DFT results

Hf2TaC2 (space group C2/c, #15) was studied in r²SCAN, where its average Bader charge of Hf equals 1.59 e, its average Bader charge of Ta equals 1.20 e and its average Bader charge of C equals -2.20 e.
Pt3In7 (110) (space group Im-3m, #229) (Pt-terminated, with In beneath) was studied in r²SCAN, where its work function Φ equals 4.37 eV.
Within r²SCAN with HSE06 band edges, the point defect La_Ba in Ba3In2O6 (space group I4/mmm, #139) (site 2a at 0 0 0) (remark: further charges may be stable; Its formation energy is below zero at every Fermi level, so either the crystal takes up this defect in bulk, or a competing phase that would limit it isn't listed) is found to have a (0/+1) donor level above the valence band of 2.09 eV and a (0/+1) donor level below the conduction band of 0.01 eV.
Ba2SrAl2As4 (space group C2/m) was studied in r²SCAN+rVV10, where its one-dimensional rms displacement of Ba atoms at 298 K equals 0.110 Å, its one-dimensional rms displacement of Sr atoms at 298 K equals 0.097 Å, its one-dimensional rms displacement of Al atoms at 298 K equals 0.097 Å and its one-dimensional rms displacement of As atoms at 298 K equals 0.095 Å.